DFT results

[r²SCAN] In₂S₃ [Cc]: temperature coefficient of the band gap at 300 K = -0.83 meV/K, band gap ZPR = -136 meV, band-gap renormalisation ΔEg at T = 300 K = -315 meV, temperature-induced bandgap shift from 0 K to 300 K = -179 meV, Tr(ε∞)/3 = 5.60 [experiment: In2S3 (β, I41/amd): electronic permittivity 6.5 (300 K, n-type)]
[r²SCAN] In₃Pu [Pm3̄m]: Pu 6d electron count per atom (filled states) = 2.7, occupied Pu 6d band center relative to the Fermi level = -2.52 eV, Pu 5f electron count per atom (filled states) = 5.5, occupied Pu 5f band center relative to the Fermi level = -0.66 eV, In 5s electron count per atom (filled states) = 1.0, occupied In 5s band center relative to the Fermi level = -5.21 eV
[r²SCAN] InAg₂PtBa₈ [P2/m]: Ba 5d PDOS at EF (states/eV/Ba atom) = 0.90, Pt 5d PDOS at EF (states/eV/Pt atom) = 0.051, Ag 4d PDOS at EF (states/eV/Ag atom) = 0.014, In 5s PDOS at EF (states/eV/In atom) = 0.070, In 5p PDOS at EF (states/eV/In atom) = 1.38
[r2SCAN+rVV10] Bi₂AgS₄ [Fd3̄m]: DOS at the Fermi level = 0.49 per eV per atom
[HSE] CuLuSi [P6₃mc]: lowest zone-center optical phonon frequency (negative if imaginary) = 99.28 cm^-1
[r²SCAN] Ba7Ag4Au [Cm]: calculated electronic band gap = 0.00 eV
[r²SCAN] MoSi₃C₄ [Cm], (0 1 0) surface, 6.1 Å film: surface formation energy = 2.18 J/m^2
[r²SCAN] CaIr2Ge2 [I4/mmm]: ħω_p = 4.3 eV, square root of the mean-square Fermi velocity = 0.72 ×10⁶ m/s, density of states at the Fermi level for both spins = 0.25 per eV per atom, electron–phonon coupling constant λ = 0.24, λtr = 0.25, phonon energy ħω where cumulative λtr(ω) reaches λtr/2 = 14 meV
[r²SCAN] CsCl-type HgCa: electron–phonon coupling constant λ = 0.38, percentage of the electron-phonon coupling constant λ from the three lowest branches = 76 %, SC transition temperature (Tc) = 0.00 K, anisotropic superconducting transition temperature = 0.12 K, phonon-enhanced Sommerfeld coefficient = 3.5 mJ/(K² mol of formula units), density of states at the Fermi level for both spins = 0.53 per eV per atom [experiment: superconducting temperature 1.6 K (B2 (CsCl type))]
[GGA-PBEsol] V4ZnAlC2 [P-6m2]: lowest zone-center optical phonon frequency (negative if imaginary) = 96.79 cm^-1, phonon-limited basal-plane resistivity at 300 K = 32.19 μΩ cm, c-axis ρe-ph at 300 K = 80.53 μΩ cm, EPC constant λ = 0.328, 300 K electron mean free path = 5.049 nm
[HSE] Cd₃SeS₂ [Fdd2], missing Se atom (V_{Se}) (remark: further charges may be stable): (2+/0) charge transition level above the VBM = 1.27 eV, (2+/0) charge transition level below the CBM = 0.62 eV
[HSE] FeTaMoO6 [P42nm]: calculated electronic band gap = 1.39 eV
[HSE] NH₄FePO₄·H₂O [Pc]: magnitude of the largest Fe magnetic moment within atomic spheres = 3.44 μB
[r2SCAN with HSE06 band edges] Ca5Si2N6 [C2/m], Si on N's site, site 4i at 0.39 0 0.58: E_ZPL (electron capture, initial charge 0) = 2.04 eV, reorganisation energy λ for electron capture by a centre of charge 0 = 0.54 eV, avg. phonon energy (e⁻ capture at q = 0) = 67 meV, Huang–Rhys factor (lower bound) for electron capture in the 0 charge state = 8.1, luminescence peak if a centre of charge 0 captures an electron radiatively = 1.50 eV
[r2SCAN+rVV10] FrZnCmTe3 [Cmcm]: energy above the convex hull = 0.0 meV/atom, D_calc = 6.82 g/cm^3, total magnetization = 0.00 μB per formula unit, heat of formation with spin-orbit effects included = -1.214 eV atom⁻¹
[r2SCAN+rVV10] Cs2Lu7CCl18 [R-3]: D_calc = 4.89 g/cm^3
[r2SCAN+rVV10] C8H20AlN3 [P-1]: volume = 8.0 A^3/atom
[HSEsol] In₂Te₃ [Imm2]: E_form = -0.40 eV atom⁻¹ [experiment: In2Te3 (F-43m): formation enthalpy -45.8 kcal/mol (298 K)]
[GGA-PBEsol] Pt₃ZnY₂ [R3̄m]: D_calc = 12.75 g/cm^3, average nearest-neighbor distance = 2.745 angstrom, unit-cell parameter a = 5.487 angstrom, lattice parameter c = 12.42 angstrom, mean distance between the platinum site and the 6 closest atoms = 2.698 angstrom
[HSE06 with spin–orbit coupling] MgIn2O4 [Imma], electrons: thermopower S with 1e+18 carriers/cm³ at 600 K = -411 μV/K, thermopower S with 1e+19 carriers/cm³ at 600 K = -220 μV/K, thermopower S with 1e+20 carriers/cm³ at 600 K = -74 μV/K
[r²SCAN] FeUSi [Pnma]: modulus of elasticity in shear = 53 GPa
[Boltzmann equation in r2SCAN] La₄O₄SeS₂ [Amm2]: off-diagonal fraction κOD/κL at 300 K (BTE, r2SCAN) = 3.05 %, highest-to-lowest directional ratio of lattice thermal conductivity κl at 300 K obtained by solving the BTE with r2SCAN force constants = 2.07, smallest eigenvalue of the κL tensor at 300 K (r2SCAN-BTE) = 3.87 W/(m·K), average relative linewidth ⟨Γ/ω⟩ at 300 K from the r2SCAN phonon Boltzmann equation = 1.79 %, average κL at 300 K (BTE, r2SCAN) = 6.28 W/(m·K), r²SCAN κl,avg at T = 300 K and grain size d = 20 nm = 2.62 W/(m·K)
[r²SCAN] La₄O₄Se₂S [Amm2]: effective LO phonon energy ħω_LO = 39 meV
[r2SCAN+rVV10] orthorhombic SrRuO₃(100)/cubic K₂Te(110) stack: minimum interfacial distance = 2.61 angstrom, potential step due to the interface dipole = 1.67 eV